Ti2Ag in I4/mmm
functional: r2SCAN+rVV10
unit cell volume: 101.3 Å³
number of formula units Z: 2

chalcopyrite BeSiN2 in I-42d
functional: PET-OMat-S+D3(BJ) (machine-learned potential)
unit cell volume (Z = 4): 132.7 Å³

Cs2TaVO6 in P21
functional: DFT (r2SCAN)
unit cell volume (Z = 2): 384.6 Å³

YSc2In3N6 in Cm
functional: DFT (r2SCAN)
unit cell volume (24 atoms): 303.0 Å³